DFT results

| Crystal | Symmetry | System | Functional | Result | measured |
|---|---|---|---|---|---|
| T2-MgAl2C2 | P-3m1 | -0.8% biaxial strain in the (11-20) plane | DFT-PBEsol | CBM effective mass 0.36 m0 | - |
| KSbS₂ | C2/c | - | r²SCAN+rVV10 | crystal density 3.26 g/cm³; formation energy with respect to competing phases -24 meV per atom; E_coh 3.34 eV/atom | density = 3.19 g/cm³ (direct density measurement) |